## GaAlAsBi (P3m1)
PET-OMAD-S (machine-learned potential) results
unit cell volume (Z = 2): 216.4 Å³

## Ba2GaO3 (barium gallium oxide) (P63mc)
r2SCAN results
unit cell volume: 902.9 Å³
number of formula units Z: 8

## MnIrSn intermetallic (F-43m)
TM results
unit cell volume (Z = 4): 225.4 Å³
volume per atom: 18.79 Å³

## LiEuO2 (lithium europium oxide) (Pnma)
r2SCAN results
unit cell volume: 210.1 Å³
number of atoms in the cell: 16

## Na2Nb2O3S3 (R3)
PBEsol results
unit cell volume (hexagonal axes): 488.9 Å³
number of formula units Z: 3

## BaZn4Ga2 intermetallic (Cmmm)
r2SCAN results
unit cell volume (Z = 2): 275.2 Å³

## ScAgSe2 (scandium silver selenide) (P-421m)
PET-OMat-S (machine-learned potential) results
unit cell volume (8 atoms): 176.5 Å³

## Ta5W intermetallic (P-3m1)
PBEsol results
unit cell volume: 103.7 Å³
number of atoms in the cell: 6

## CdMg3O4 (cadmium magnesium oxide) (R-3m)
PET-OMat-S (machine-learned potential) results
unit cell volume (hexagonal axes): 255.3 Å³
number of atoms in the cell: 24
volume per atom: 10.64 Å³

## Ta3Mo3C5N (P2)
HSE06 results
unit cell volume: 127.7 Å³
number of formula units Z: 1
volume per atom: 10.64 Å³

## ZrSi7C4Ge4 (P3m1)
PET-OMAD-S (machine-learned potential) results
unit cell volume (Z = 1): 235.2 Å³
volume per atom: 14.70 Å³

## In7As6Sb (R3m)
PBEsol results
unit cell volume (hexagonal axes, Z = 3): 1222 Å³
volume per atom: 29.09 Å³

## BaSrTl2I6 (barium strontium thallium iodide) (R3)
SevenNet-l3i5 (machine-learned potential) results
unit cell volume (hexagonal axes): 1540 Å³
number of formula units Z: 3
volume per atom: 51.32 Å³

## In2Si2O7 (Fd-3m)
r2SCAN results
unit cell volume: 838.6 Å³
number of atoms in the cell: 88
volume per atom: 9.530 Å³

## Ir8Si3Ge (Pm)
PBEsol results
unit cell volume (12 atoms): 162.4 Å³
volume per atom: 13.54 Å³

## Nb2Co2In intermetallic (P4/mbm)
r2SCAN results
unit cell volume (10 atoms): 154.6 Å³

## MgZnAsI (R-3m)
r²SCAN+D3(BJ) results
unit cell volume (hexagonal axes, Z = 6): 581.8 Å³

## AgCuPS4 (I-4)
r2SCAN results
unit cell volume: 301.7 Å³
number of formula units Z: 2
volume per atom: 21.55 Å³

## NbAu intermetallic (Pmma)
r²SCAN+rVV10 results
unit cell volume: 68.48 Å³
number of atoms in the cell: 4

## Ge3C2 (Imm2)
LDA results
unit cell volume: 267.9 Å³
number of formula units Z: 4

## IrTe2 (C2/m)
PET-MAD-S 1.6 (machine-learned potential) results
unit cell volume (Z = 6): 439.1 Å³

## RbSmC2O6 (C2/c)
PBEsol results
unit cell volume (40 atoms): 562.6 Å³

## Y2BiSb (yttrium bismuth antimonide) (R-3m)
r²SCAN+rVV10 results
unit cell volume (hexagonal axes, Z = 3): 364.0 Å³

## Ti3VW2Rh3Ga3 (Imm2)
MACE-MPA-0 (machine-learned potential) results
remark: not the ground state
unit cell volume (Z = 2): 351.3 Å³

## InAu2Bi intermetallic (Pmmn)
PET-OMat-S (machine-learned potential) results
unit cell volume (Z = 2): 197.8 Å³

## HfZr3O8 (hafnium zirconium oxide) (Pmm2)
MACE-MPA-0 (machine-learned potential) results
unit cell volume (12 atoms): 261.2 Å³

## PbGeSi6C6Sn2 (Pm)
r2SCAN results
unit cell volume: 251.4 Å³
number of atoms in the cell: 16

## Ba2SiGe (Amm2)
MACE-MPA-0 (machine-learned potential) results
unit cell volume (8 atoms): 260.8 Å³

## Mg2ZnSi (magnesium zinc silicide) (Amm2)
PBEsol results
unit cell volume (Z = 2): 148.1 Å³
volume per atom: 18.51 Å³

## CsTiO6I (P312)
PBEsol results
unit cell volume: 156.1 Å³
number of formula units Z: 1

## Ca2Ni2Ge (calcium nickel germanide) (C2/c)
PBEsol results
unit cell volume: 368.0 Å³
number of formula units Z: 4

## Ba3Pd4Si4 (barium palladium silicide) (Immm)
r2SCAN results
unit cell volume (Z = 2): 502.7 Å³